Q: What does r²SCAN give for Y2Co2Al (Immm, orthorhombic)?
A: The dNN(Co–Co) is 2.39 Å, the nearest-neighbour bond length d(Co–Al) is 2.53 Å and the nearest-neighbour bond length d(Y–Co) is 2.99 Å.

Q: What does r2SCAN+rVV10 give for Sc3IBr7 (Cm, monoclinic)?
A: The nearest-neighbour bond length d(Sc–Br) is 2.65 Å and the nearest-neighbour bond length d(Sc–I) is 2.91 Å.

Task: estimate the r2SCAN+U+rVV10 result for In2CrF5 (P-1, triclinic).
Answer: nearest-neighbour bond length d(Cr–F) 1.90 Å and nearest-neighbour bond length d(In–F) 2.37 Å

Task: estimate the r²SCAN result for AgIn6Ga2 (C2/m, monoclinic).
Answer: nearest-neighbour bond length d(Ag–Ga) 2.71 Å, nearest-neighbour bond length d(Ag–In) 2.88 Å and nearest-neighbour bond length d(In–Ga) 2.94 Å

Task: estimate the r2SCAN+rVV10 result for C8H20N6NiS2 (P-1, triclinic).
Answer: nearest-neighbour bond length d(N–H) 1.03 Å, nearest-neighbour bond length d(C–H) 1.09 Å, nearest-neighbour bond length d(C–N) 1.30 Å, dNN(N–N) 1.45 Å, nearest-neighbour bond length d(C–S) 1.74 Å and nearest-neighbour bond length d(Ni–N) 1.96 Å

Q: What does r²SCAN give for Y4MgRh3O12 (P-1)?
A: The nearest-neighbour bond length d(Rh–O) is 2.01 Å, the nearest-neighbour bond length d(Mg–O) is 2.03 Å and the nearest-neighbour bond length d(Y–O) is 2.21 Å.

Q: What does r2SCAN+rVV10 give for C16H28Cl6MnN4 (P-1, triclinic)?
A: The nearest-neighbour bond length d(N–H) is 1.03 Å, the nearest-neighbour bond length d(H–C) is 1.08 Å, the dNN(C–C) is 1.39 Å, the nearest-neighbour bond length d(H–Cl) is 2.19 Å and the nearest-neighbour bond length d(Mn–Cl) is 2.50 Å.

Task: estimate the r²SCAN result for IrPdAl4 (C2/m, monoclinic).
Answer: dNN(Al–Al) 2.62 Å, nearest-neighbour bond length d(Ir–Al) 2.65 Å and nearest-neighbour bond length d(Pd–Al) 2.69 Å

Task: estimate the r²SCAN result for Sc4RuPd2Sn (R-3m, rhombohedral).
Answer: nearest-neighbour bond length d(Sc–Ru) 2.68 Å, nearest-neighbour bond length d(Sc–Pd) 2.78 Å and nearest-neighbour bond length d(Sc–Sn) 2.97 Å

Q: What does r2SCAN+U give for Sr3LaMn4O12 (Pmm2, orthorhombic)?
A: The nearest-neighbour bond length d(Mn–O) is 1.88 Å, the nearest-neighbour bond length d(La–O) is 2.56 Å and the nearest-neighbour bond length d(Sr–O) is 2.60 Å.

Q: What does r2SCAN+U+rVV10 give for KSrCu2Cl6 (P-1)?
A: The nearest-neighbour bond length d(Cu–Cl) is 2.19 Å, the nearest-neighbour bond length d(Sr–Cl) is 2.87 Å and the nearest-neighbour bond length d(K–Cl) is 3.05 Å.

Task: estimate the r²SCAN result for CrFe6B2 (Immm, orthorhombic).
Answer: dNN(B–B) 1.73 Å, nearest-neighbour bond length d(Fe–B) 2.09 Å and nearest-neighbour bond length d(Cr–Fe) 2.40 Å